Simulation summary

* BaSrAuN (space group Cmcm): r²SCAN + spin-orbit coupling (remark: The undoped crystal's own electrons and holes change the coefficient by 10 μV/K or more up to 10¹⁹ per cm³ at 300 K, up to 10²⁰ at 600 K and up to 10²¹ at 900 K, and the second set's often at heavier doping and lower temperature too. Those values, of which some even have their sign reversed, hang on the gap, and on giving electrons and holes the same relaxation time. r2SCAN usually makes a gap too narrow) undoped electrical conductivity over relaxation time at 300 K 0.10 ×10¹⁸ per Ω m s, undoped electrical conductivity over relaxation time at 600 K 1.3 ×10¹⁸ per Ω m s, undoped electrical conductivity over relaxation time at 900 K 3.9 ×10¹⁸ per Ω m s
* Ag2GeS3 (space group Cc): HSE06 + spin-orbit coupling undoped electrical conductivity over relaxation time at 900 K 0.00061 ×10¹⁸ per Ω m s
* stannite Ag2CdGeSe4: r²SCAN + spin-orbit coupling (remark: The undoped crystal's own electrons and holes change the coefficient by 10 μV/K or more up to 10¹⁹ per cm³ at 600 K and up to 10²⁰ at 900 K, and the second set's often at heavier doping and lower temperature too. Those values, of which some even have their sign reversed, hang on the gap, and on giving electrons and holes the same relaxation time. r2SCAN usually makes a gap too narrow. HSE06 gives these bands a gap of 0.81 eV) undoped electrical conductivity over relaxation time along the a axis at 300 K 0.0074 ×10¹⁸ per Ω m s, undoped electrical conductivity over relaxation time along the a axis at 600 K 0.28 ×10¹⁸ per Ω m s, undoped electrical conductivity over relaxation time along the a axis at 900 K 1.1 ×10¹⁸ per Ω m s, intrinsic σ/τ along c at 300 K 0.0052 ×10¹⁸ per Ω m s, intrinsic σ/τ along c at 600 K 0.21 ×10¹⁸ per Ω m s, intrinsic σ/τ along c at 900 K 0.91 ×10¹⁸ per Ω m s
* silicon ditelluride (space group P2_1/c): r²SCAN + spin-orbit coupling (remark: The undoped crystal's own electrons and holes change the coefficient by 10 μV/K or more up to 10¹⁸ per cm³ at 900 K, and the second set's often at heavier doping and lower temperature too. Those values hang on the gap, and on giving electrons and holes the same relaxation time. r2SCAN usually makes a gap too narrow. HSE06 gives these bands a gap of 1.17 eV) undoped electrical conductivity over relaxation time at 600 K 0.0015 ×10¹⁸ per Ω m s, undoped electrical conductivity over relaxation time at 900 K 0.042 ×10¹⁸ per Ω m s
* SrCa3Sn2 (space group Pmc2_1): HSE06 + spin-orbit coupling undoped electrical conductivity over relaxation time along the a axis at 300 K 3.6e-05 ×10¹⁸ per Ω m s, undoped electrical conductivity over relaxation time along the a axis at 600 K 0.023 ×10¹⁸ per Ω m s, undoped electrical conductivity over relaxation time along the a axis at 900 K 0.26 ×10¹⁸ per Ω m s, intrinsic b-axis conductivity normalised by the relaxation time τ at 300 K 1.1e-05 ×10¹⁸ per Ω m s, intrinsic b-axis conductivity normalised by the relaxation time τ at 600 K 0.011 ×10¹⁸ per Ω m s, intrinsic b-axis conductivity normalised by the relaxation time τ at 900 K 0.14 ×10¹⁸ per Ω m s
* As8Te9 (space group R-3m): r²SCAN + spin-orbit coupling (remark: The undoped crystal's own electrons and holes change the coefficient by 10 μV/K or more up to 10¹⁹ per cm³ at 300 K, up to 10²⁰ at 600 K and up to 10²⁰ at 900 K, and the second set's often at heavier doping and lower temperature too. Those values, of which some even have their sign reversed, hang on the overlap, and on giving electrons and holes the same relaxation time. r2SCAN can close a real gap. HSE06 gives these bands no gap) undoped electrical conductivity over relaxation time along the a axis at 300 K 4.0 ×10¹⁸ per Ω m s, undoped electrical conductivity over relaxation time along the a axis at 600 K 9.0 ×10¹⁸ per Ω m s, undoped electrical conductivity over relaxation time along the a axis at 900 K 14 ×10¹⁸ per Ω m s, intrinsic σ/τ along c at 600 K 2.3 ×10¹⁸ per Ω m s
* La5GaSe8 (space group I-4): r²SCAN + spin-orbit coupling undoped electrical conductivity over relaxation time at 900 K 0.0015 ×10¹⁸ per Ω m s
* Cu2HgSnS4 (space group Pmn2_1): HSE06 + spin-orbit coupling undoped electrical conductivity over relaxation time at 600 K 0.0032 ×10¹⁸ per Ω m s, undoped electrical conductivity over relaxation time at 900 K 0.065 ×10¹⁸ per Ω m s